* scandium hafnium nitride (Sc2HfN3) (P-3m1): DFT (r2SCAN) visible light transmittance of a 10 nm film 95 %, width of the hyperbolic region 0.00 eV, mean imaginary part of the interband dielectric function from 800 to 2500 nm 5.3
* SrCa2Zn2 intermetallic (Cmmm): DFT (r2SCAN) visible light transmittance of a 10 nm film 53 %, width of the hyperbolic region 0.00 eV, mean imaginary part of the interband dielectric function from 800 to 2500 nm 28